According to r2SCAN, Zn on AlP(001) has an interfacial energy of 0.603 J m-2.

According to r2SCAN, Gd3Si5 on a Si(001) substrate, with Mg segregated at the interface has an interfacial energy of 1.06 J m-2.

At the r2SCAN level, Y5Si3 on AlGaN2(0001) shows an interfacial energy of 0.08 J m-2.

According to r2SCAN, TiSi on Si(110), with segregated As has an interfacial energy of 1.24 J m-2.

According to r2SCAN, NiSb2 on a H-terminated diamond(110) substrate has an interfacial energy of -0.24 J m-2.

According to r2SCAN, CoGa3 on SiGe(001) has an interfacial energy of 0.80 J m-2.

At the r2SCAN level, VP4 on a F-terminated diamond(001) substrate shows an interfacial energy of -3.28 J m-2.

At the r2SCAN level, PtSi on AlAs(001) shows an interfacial energy of 0.53 J m-2.

At the r2SCAN level, Ni4B3 on an AlGaSb2(001) substrate shows an interfacial energy of 1.06 J m-2.

According to r2SCAN, YPt2 on a diamond(001) substrate has an interfacial energy of 4.31 J m-2.

At the r2SCAN level, TiSi on Si(001), with segregated C shows an interfacial energy of 1.56 J m-2.

According to r2SCAN, Nb3Ga on an AlSb(110) substrate has an interfacial energy of 0.77 J m-2.

According to r2SCAN, NiGe on AlGaSb2(110) has an interfacial energy of 0.69 J m-2.

According to r2SCAN, YIn on SiGe(110) has an interfacial energy of -0.27 J m-2.

At the r2SCAN level, InP3 on a Ge(001) substrate shows an interfacial energy of 0.84 J m-2.

At the r2SCAN level, RhSb on ZnO(0001) shows an interfacial energy of 1.36 J m-2.

According to r2SCAN, Y5Ge3 on a Ge(111) substrate has an interfacial energy of -0.0456 J m-2.